DFT results

r2SCAN run on cubic Ta4CO3 (Pm-3m) finished: electronic DOS in a window of about ±0.4 eV centered on the Fermi energy = 0.538 states/eV per atom
PBEsol run on hexagonal SrAgZn (P-62m) finished: electronic DOS in a window of about ±0.4 eV centered on the Fermi energy = 0.614 states/eV per atom